Simulation summary

According to DFT (r2SCAN), K₂NiO₃ (potassium nickel oxide) (space group Cmcm) has a theoretical density of 2.91 g/cc and a cohesive energy Ec of 3.71 eV/atom. According to DFT (r2SCAN), Ca₃UO₆ (calcium uranium oxide) (space group P2₁/c) has a calculated band gap of 2.40 eV. According to r2SCAN+U, MnAl₂O₅ (manganese aluminum oxide) (space group C2/m) (remark: the magnetic order is undecided) has a net spin moment of 0.38 μ_B/atom. At the DFT-LDA level, Al4AsP3 (space group P-43m) shows a bulk modulus B of 86 GPa. According to r2SCAN+rVV10, Ba₂TaS₄ (barium tantalum sulfide) (space group I4/mmm) has a spin polarization P of the electric current (P < 0 for minority spin) of 0.0 %. At the r2SCAN+rVV10 level, BiSbSe₂S (space group Pnma) shows a theoretical density of 6.34 g/cc, an energy relative to competing phases of 7 meV per atom and a cohesive energy Ec of 3.13 eV/atom. According to PET-MAD-S 1.6 (machine-learned potential), B2 CoAl (space group Pm-3m) (+0.75% equibiaxial strain in (111)) has an atomic volume of 11.4 Å^3/atom. According to AM05, Ag at the Cd position (3-fold site) in KCd₄P₃ (potassium cadmium phosphide) (space group R-3m) (25% Ag doping, -3% biaxial strain in the (0001) plane) has a calculated electronic gap between occupied and empty levels of 0.000 eV. At the HSE (25% exact exchange in Si, 33% in Ge) defect energies with mass action level, 900 °C-grown Ge_(1−x)Si_x:Ga (x = 40%, Ga concentration 10^18.6 cm⁻³) (remark: an upper limit) shows a log10 of the compensating charge concentration in cm⁻³ of 12. According to r2SCAN+rVV10, SnOsSe (tin osmium selenide) (space group Pmn2₁) has an atomic volume of 19.6 Å^3/atom. According to DFT (r2SCAN), Li₄Ni₃MnO₈ (lithium nickel manganese oxide) (space group R-3m) (remark: the magnetic order is undecided) has a net spin moment of 0.06 μ_B/atom. According to AM05, SiOs (space group Pm-3m) has a calculated band gap of 0.00 eV. Experimentally, SiOs (P213) has a band gap of 0.34 eV (direct).